r2SCAN+rVV10 predicts that AuBiBaTe3 (space group No. 11) has a zz component of the Ba electric-field-gradient tensor in its principal axis system of 3.15 ×10²¹ V/m², a quadrupole asymmetry parameter for barium of 0.78, an abs(CQ) for Ba of 18.0 MHz, a highest zero-field quadrupole resonance frequency of the Ba nuclei of 9.86 MHz, a zz component of the Bi electric-field-gradient tensor in its principal axis system of -12.9 ×10²¹ V/m² and a quadrupole asymmetry parameter for bismuth of 0.09. r2SCAN+rVV10 predicts that lead cyanamide (PbCN2) (space group No. 62) has a ρ of 6.61 g cm⁻³, a formation energy ΔEcp relative to the most competing phases of 53 meV atom⁻¹ and a cohesion energy of 5.07 eV/atom. As measured, it has a density of 6.6 g/cm³ (293 K). r2SCAN+rVV10 gives Cs2SiP2 (space group Ibam) an average self-force constant of Cs of 31 N/m, an average self-force constant of Si of 222 N/m and an average self-force constant of P of 136 N/m. r²SCAN predicts that InZrSeS (space group R3m) has an interband imaginary permittivity ε″ at 3 eV of 7.6 and an interband imaginary permittivity ε″ at 5 eV of 9.8. r2SCAN + spin-orbit coupling gives p-type transport in La5O2NS4 (space group No. 12) a (S²σ/τ)_max at T = 300 K of 5.7 ×10¹⁰ W/(m K² s), a (S²σ/τ)_max at T = 600 K of 7.3 ×10¹⁰ W/(m K² s) and a (S²σ/τ)_max at T = 900 K of 7.9 ×10¹⁰ W/(m K² s). r²SCAN gives Ru6BaO12 (space group No. 85) a bulk modulus K of 151 GPa. r²SCAN predicts that Sn8CoY4 (space group No. 25) has a bulk modulus K of 66 GPa. r²SCAN gives the Ga8Ag7NaSe8S8(11-1) surface (space group No. 1) a surface formation energy of 0.39 J m-2. PBEsol predicts that SiGe (space group No. 115) (uniaxial strain ∥ [100]: +3%) has a V/N of 21.6 A^3/atom. MACE-MPA-0 (machine-learned potential) predicts that Pb2Sn4Se5Te (space group P3m1) has a lowest ω_opt(Γ) (< 0 if imaginary) of 25.42 1/cm. r²SCAN gives InZn5Y6 (space group No. 71) a reflectance at a wavelength of 450 nm of 51 %, a reflectance at a wavelength of 550 nm of 51 %, a reflectance at a wavelength of 633 nm of 51 % and a reflectance at a wavelength of 650 nm of 51 %. r2SCAN+rVV10 gives HoSbO4 (space group No. 2) (remark: 4f levels left out) a calculated E_gap of 3.29 eV. r²SCAN predicts that Al2Ag4Mg3 (space group No. 12) has an Ag–Al nearest-neighbor distance of 2.62 Å and a Mg–Ag nearest-neighbor distance of 2.81 Å. r²SCAN gives Cu8NbTaTi2 (space group No. 12) (-1% equibiaxial strain in (010)) a V/N of 13.0 A^3/atom. r2SCAN+U predicts that NH6CuSe2O6Cl (space group No. 62) has a formation energy per atom of -0.84 eV/atom. r²SCAN predicts that Ir3NpK2O12 (space group No. 166) has a Bader volume averaged over K sites of 23.6 Å3, a Bader volume averaged over Np sites of 14.1 Å3, a Bader volume averaged over Ir sites of 10.9 Å3 and a Bader volume averaged over O sites of 14.5 Å3. r²SCAN gives La3Cu2Ag2 (space group C2/m) a DOS at EF of 0.65 per eV per atom. r²SCAN gives V2RhPd2 (space group I4/mmm) a V/N of 13.9 A^3/atom. r²SCAN gives Pt3RhB2 (space group No. 12) a plasma frequency of 5.43 eV, a vF,rms of 6.48 ×10⁵ m/s, a figure of merit ρ0λ of 12.0 ×10⁻¹⁶ Ω m², a minimum plasma energy ħω_p of 4.95 eV, a maximum plasma energy ħω_p of 5.68 eV and a ρ × λ (best axis) of 11.1 ×10⁻¹⁶ Ω m². r²SCAN gives PtNi3La2Sb4 (space group No. 115) an interband imaginary permittivity ε″ at 3 eV of 12 and an interband imaginary permittivity ε″ at 5 eV of 8.3. PBEsol gives SnSiN2 (space group No. 46) (P = 5 GPa) an effective mass of electrons of 0.30 m₀. r²SCAN gives AuCoSe2 (space group No. 166) a ρλ figure of merit along the worst transport axis of 719 ×10⁻¹⁶ Ω m². r2SCAN+rVV10 gives Hg(NO3)I (space group Pnma) a C44 of 3.1 GPa, a C55 of 9.5 GPa and a C66 of 3.6 GPa. AMSET without the carriers' screening of phonons (r2SCAN's bands fitted to HSE06's, with spin-orbit coupling) predicts that Zn2AsP (space group No. 29) (temperature: 600, bands: hse06, carriers: electrons, doping: 19) has an AMSET-predicted Seebeck coefficient α at 600 K for 10¹⁹ cm⁻³ electron doping of -365 μV K⁻¹, a peak n-type thermoelectric power factor S²σ at 600 K from AMSET of 52.1 μW/(cm K²), an AMSET power factor at 600 K and optimal electron doping along the most favourable axis of 66.7 μW/(cm K²), a thermoelectric power factor (PF) anisotropy ratio, best/worst axis, with electron doping optimised for the best axis (AMSET, T = 600 K) of 1.8 and a peak n-type ZT at 600 K with an assumed lattice thermal conductivity of 1.51. r²SCAN predicts that Ir4Rh2Co3 (space group No. 12) has a minimum Co–Co interatomic distance of 2.51 Å, a Co–Ir nearest-neighbor distance of 2.55 Å, a minimum Ir–Ir interatomic distance of 2.63 Å and a Co–Rh nearest-neighbor distance of 2.64 Å. strained cells' stresses (r2SCAN) gives Al2Cu2TeS3 (space group No. 5) a longitudinal elastic modulus (AMSET input) of 123 GPa. r2SCAN + spin-orbit coupling gives MgNaSb (space group No. 129) a σaa/τ at zero doping and T = 600 K of 2.6e-05 ×10¹⁸ per Ω m s, a σaa/τ at zero doping and T = 900 K of 0.0039 ×10¹⁸ per Ω m s, a c-axis electrical conductivity per relaxation time σ/τ of the undoped material at 600 K of 1.5e-05 ×10¹⁸ per Ω m s and a c-axis electrical conductivity per relaxation time σ/τ of the undoped material at 900 K of 0.0021 ×10¹⁸ per Ω m s. r²SCAN gives Ag3Pt4 (space group No. 8) a reflectance at a wavelength of 450 nm of 61 %, a reflectance at a wavelength of 550 nm of 66 %, a reflectance at a wavelength of 633 nm of 68 % and a reflectance at a wavelength of 650 nm of 68 %. r2SCAN+rVV10 gives LaIn3Te4 (space group R-3m) an interband imaginary permittivity ε″ at 0.5 eV of 17, an interband imaginary permittivity ε″ at 0.75 eV of 21, an interband imaginary permittivity ε″ at 1 eV of 14, an interband imaginary permittivity ε″ at 1.25 eV of 11, an interband imaginary permittivity ε″ at 1.5 eV of 11 and an interband imaginary permittivity ε″ at 2 eV of 8.4. r2SCAN+rVV10 shifted to the HSE06 gap predicts that C15H18O5S2 (space group Cc) has a principal refractive index at 589 nm (axis inclined 47° to c) of 1.67, a b-axis refractive index at 589 nm of 1.69 and a n(589 nm) at 21° from the a axis of 1.77. r²SCAN predicts that Zn2AgZr3 (space group No. 123) has a Zr 4d projected DOS at the Fermi level (states/eV per Zr atom) of 0.84, an Ag 4d projected DOS at the Fermi level (states/eV per Ag atom) of 0.083 and a Zn 3d projected DOS at the Fermi level (states/eV per Zn atom) of 0.008. r²SCAN gives the Al3Pt5(100) surface (space group No. 55) (outermost layer Pt, subsurface Al) a surface formation energy of 1.87 J m-2.